Simulation summary

Fe3Cu3Zn2 (P4/mmm, #123) was studied in r²SCAN, where its total spin moment equals 8.43 μB per formula unit.
Within r²SCAN+rVV10, BaMn2Te6 (I4/mmm, #139) is found to have a total magnetic moment per formula unit of 0.00 μB.
gamma-manganese selenide was studied in PBEsol+SOC (remark: not the ground state), where its M_tot equals 5.00 μB per formula unit.
YMn3O5 (P6_3/mmc, #194) was studied in r²SCAN, where its magnetic moment equals 0.00 μB per formula unit.
CoPt2Cu (I-4m2) was studied in WC (remark: another spin order may be lower), where its net magnetic moment equals 2.36 μB/formula unit.
Heusler Cu2ZrIn was studied in r²SCAN, where its total spin moment per formula unit equals 0.00 μB.
Within r²SCAN, Ag2HgGeS4 (Pna2_1, #33) is found to have a total magnetic moment of 0.00 μB per formula unit.
SrO2·8H2O (P2/c, #13) was studied in r²SCAN, where its total magnetic moment equals 0.00 μB per formula unit.
TlPbI3 (Cmcm) was studied in rev-vdW-DF2, where its net moment per formula unit equals 0.00 μB.
LiCuIn2Se4 (I-4, #82) was studied in HSE06+D3, where its magnetic moment per formula unit equals 0.00 μB.
FeOCl-type hafnium nitride chloride was studied in PBE+D3, where its net moment equals 0.00 μB/formula unit.
Gd2Co2Si3Ge3 (C2) was studied in HSE06 (remark: another spin order may be lower), where its net moment per formula unit equals 13.89 μB.
TiCoNi2 (Amm2, #38) was studied in PBE, where its total spin moment equals 0.82 μB per formula unit.
MnNi5Pd2 (I4/mmm, #139) was studied in PBEsol (remark: another spin order may be lower), where its net magnetic moment equals 6.13 μB per formula unit.
MnAlPb (P4/nmm, #129) was studied in LDA (remark: another spin order may be lower), where its total magnetic moment equals 1.61 μB/formula unit.
GdFe12C6 (R-3m) was studied in PBE+U (remark: another spin order may be lower), where its total magnetic moment equals 6.8 μB per formula unit.
KCuNiO3 (P4122) was studied in r²SCAN, where its magnetic moment per formula unit equals 0.00 μB.
Within r²SCAN+rVV10, Ta9C3P2S3 (P3m1) is found to have a magnetic moment of 0.00 μB/formula unit.
MnVO4 (C2/m, #12) was studied in r²SCAN+U, where its total magnetic moment equals 0.00 μB per formula unit.
Within HSE06+D3, KBeAs (P4/nmm) is found to have a magnetic moment per formula unit of 0.00 μB.
Within WC, GdCrGe3 (P6_3/mmc, #194) (remark: other calculations of this phase find no net moment) is found to have a net moment of 8.24 μB/formula unit.
Within HSE06, Ge2O3 (R-3, #148) is found to have a total spin moment of 0.00 μB per formula unit.
Within r²SCAN+rVV10, tantalum digermanide (P6_222, #180) is found to have a magnetic moment of 0.00 μB per formula unit.
Within r²SCAN, hafnium germanate (I4_1/amd, #141) is found to have a total magnetic moment per formula unit of 0.00 μB.